DFT results

HfFeSr2O6 (Fm-3m, cubic) by r²SCAN+U => Fermi-level density of states 0.13 per eV per atom
V2NaCl6 (C2/m, monoclinic) by r²SCAN+U => Fermi-level density of states 0.31 per eV per atom
CaSrN (R3m, rhombohedral) by r²SCAN+rVV10 => Fermi-level density of states 0.28 per eV per atom
AuBa2P2 (C2/m, monoclinic) by r²SCAN+rVV10 => Fermi-level density of states 0.034 per eV per atom
Ba3AsI2 (C2/m, monoclinic) by r²SCAN+rVV10 => Fermi-level density of states 0.40 per eV per atom
NiCu2 (Cm) by r2SCAN meta-GGA => Fermi-level density of states 0.53 per eV per atom
Ga5Pt3Ca2 (Ibam, orthorhombic) by r2SCAN meta-GGA => Fermi-level density of states 0.31 per eV per atom
Ga7RhLa2 (P-4m2, tetragonal) by r2SCAN meta-GGA => Fermi-level density of states 0.35 per eV per atom
Bi3AuRh (P21/c, monoclinic) by r²SCAN+rVV10 => Fermi-level density of states 0.50 per eV per atom
V5Mo2Ir (I4/mmm) by r2SCAN meta-GGA => Fermi-level density of states 0.47 per eV per atom
Zr2RhZn (P4/mmm) by r2SCAN meta-GGA => Fermi-level density of states 0.62 per eV per atom
Cr4InMnS8 (F-43m, cubic) by r2SCAN meta-GGA => Fermi-level density of states 0.34 per eV per atom
ZnCo (Pmma, orthorhombic) by r2SCAN meta-GGA => Fermi-level density of states 0.67 per eV per atom
Cr6C2N (P-31m, trigonal) by r2SCAN meta-GGA => Fermi-level density of states 0.54 per eV per atom
Ir5RuMg2B2 (P4/mbm, tetragonal) by r2SCAN meta-GGA => Fermi-level density of states 0.28 per eV per atom
RuTa2Te4 (P-1, triclinic) by r²SCAN+rVV10 => Fermi-level density of states 0.42 per eV per atom
Y2Ni2Zn3 (C2/m) by r2SCAN meta-GGA => Fermi-level density of states 0.49 per eV per atom
Al3AuRh2Zr3 (P-62m, hexagonal) by r2SCAN meta-GGA => Fermi-level density of states 0.23 per eV per atom
Pd3Mg2P (R-3m, rhombohedral) by r2SCAN meta-GGA => Fermi-level density of states 0.50 per eV per atom
Pd4TiZr2As4 (Pm, monoclinic) by r2SCAN meta-GGA => Fermi-level density of states 0.14 per eV per atom
PtAg (Pmmn) by r2SCAN meta-GGA => Fermi-level density of states 0.38 per eV per atom
Au2AgBa5 (I4/mcm, tetragonal) by r2SCAN meta-GGA => Fermi-level density of states 0.77 per eV per atom
Au2EuSrSb2 (P-3m1, trigonal) by r²SCAN+rVV10 => Fermi-level density of states 0.11 per eV per atom
Nb3Fe4B7 (Cmcm) by r2SCAN meta-GGA => Fermi-level density of states 0.31 per eV per atom
SnGa6Mg (P4/mmm, tetragonal) by r2SCAN meta-GGA => Fermi-level density of states 0.37 per eV per atom
RuScSb (P-62m, hexagonal) by r2SCAN meta-GGA => Fermi-level density of states 0.36 per eV per atom
Cu2P3O9 (C2/m, monoclinic) by r²SCAN+U => Fermi-level density of states 0.29 per eV per atom
TaRu2Zn (P4/mmm) by r2SCAN meta-GGA => Fermi-level density of states 0.50 per eV per atom
PdNiY2 (P21/m, monoclinic) by r2SCAN meta-GGA => Fermi-level density of states 0.70 per eV per atom
InRu2P (Pmmn, orthorhombic) by r2SCAN meta-GGA => Fermi-level density of states 0.47 per eV per atom
GaCuIrFe (F-43m, cubic) by r2SCAN meta-GGA => Fermi-level density of states 0.50 per eV per atom
CoLaCa2Sr (P4/mmm, tetragonal) by r2SCAN meta-GGA => Fermi-level density of states 0.56 per eV per atom